hybrid DFT (HSE06) gives TiWO4 (P21/c) a HSE06 bulk modulus of 257 GPa, an elastic shear modulus μ at the HSE06 level of 114 GPa and a Young's modulus E from the HSE06 hybrid functional of 297 GPa.

hybrid DFT (HSE06) gives Ta2Co2GeSi (P-4m2) a HSE06 bulk modulus of 220 GPa, an elastic shear modulus μ at the HSE06 level of 126 GPa and a Young's modulus E from the HSE06 hybrid functional of 317 GPa.